We ran r²SCAN+rVV10 on Cs2IrI2Cl4 [I4/mmm] and found that its calculated Eg (insulating spin channel) is 1.64 eV.

We ran r²SCAN on Zr2RhIrBi2 [Pm] and found that its effective mass of conduction electrons along a direction inclined 2° to the reciprocal lattice vector a* is 0.27 m_e, its me*[010] is 0.28 m_e and its electron effective mass at 2° from the c axis is 0.29 m_e.

We ran r²SCAN on YMgGa2 [P4/mmm] and found that its plasma energy ħω_p is 5.44 eV, its Fermi velocity vF (rms) is 9.04 ×10⁵ m/s, its figure of merit ρ0λ is 15.7 ×10⁻¹⁶ Ω m², its smallest principal plasma frequency is 5.37 eV, its ħω_p (max) is 5.59 eV and its ρλ product along the best axis is 14.2 ×10⁻¹⁶ Ω m².

We ran r²SCAN on ScPt4ZnGa2 [P4/mmm] and found that its width of the photon-energy range with hyperbolic dispersion is 0.00 eV and its avg. Im ε_inter for λ from 800 to 2500 nm is 22.

When Ti2V4Ga3N3 [C2/c] is calculated with r²SCAN, the DOS at EF is 0.35 per eV per atom.

When SrCu2Sb2 [C2/m] is calculated with r²SCAN, the worst-axis ρ0λ is 123 ×10⁻¹⁶ Ω m².

When MnPtO3 [R-3] is calculated with r²SCAN, the cell volume per atom is 11.3 Å^3/atom.

When the point defect Si_P in Ga2Al8As5P5 [P-4m2] is calculated with the study of a defect (r²SCAN, against HSE06's band edges), the defect formation energy at mid-gap under the most favorable growth conditions is 1.18 eV.

When Li2SrPaF8 [I-4] is calculated with r²SCAN, the mean Bader charge on lithium atoms is 0.92 e, the mean Bader charge on strontium atoms is 1.73 e, the mean Bader charge on protactinium atoms is 2.96 e and the mean Bader charge on fluorine atoms is -0.82 e.

When the neutral point defect Ar_i in Ba5SnS6 [C2/m] (36-atom simulation cell, with respect to the elemental phases) is calculated with GGA-PBEsol, the energy of formation is 2.50 eV.

We ran r²SCAN on YPdF6 [P-1] and found that its energy offset ΔE to the next same-spin valence band is 1.02 eV.

When NdScGe [I4/mmm] is calculated with r²SCAN, the G is 48.2 GPa, the modulus of elasticity is 118 GPa, the Poisson's ratio ν is 0.22, the theoretical density is 5.84 g cm⁻³, the hydrostatic bulk modulus is 71.0 GPa and the universal elastic anisotropy (AU) is 0.23.